formula  space group  theory  remark  result
alpha-TiNI  Pmmn  HSE06 + SOC  -  undoped Seebeck coefficient (300 K) 14 μV/K; undoped Seebeck coefficient (600 K) 9 μV/K; undoped Seebeck coefficient (900 K) 20 μV/K
AuBa2N  R-3m  HSE06 + SOC  -  undoped Seebeck coefficient (a, 600 K) -388 μV/K; undoped Seebeck coefficient (a, 900 K) -296 μV/K; undoped Seebeck coefficient (c, 600 K) -129 μV/K; undoped Seebeck coefficient (c, 900 K) -105 μV/K
InYBa2Se5  Cmc21  r2SCAN + SOC  -  undoped Seebeck coefficient (a, 900 K) -768 μV/K; undoped Seebeck coefficient (c, 900 K) -707 μV/K
GaInAg2Te2Se2  C2  r2SCAN + SOC  The undoped crystal's own electrons and holes change the coefficient by 10 μV/K or more up to 10¹⁸ per cm³ at 600 K and up to 10¹⁹ at 900 K, and the second set's often at heavier doping and lower temperature too. Those values, of which some even have their sign reversed, hang on the gap, and on giving electrons and holes the same relaxation time. r2SCAN usually makes a gap too narrow. HSE06 gives these bands a gap of 0.99 eV  undoped Seebeck coefficient (best conducting, 300 K) -702 μV/K; undoped Seebeck coefficient (best conducting, 600 K) -362 μV/K; undoped Seebeck coefficient (best conducting, 900 K) -247 μV/K; undoped Seebeck coefficient (second, 300 K) -694 μV/K; undoped Seebeck coefficient (second, 600 K) -355 μV/K; undoped Seebeck coefficient (second, 900 K) -242 μV/K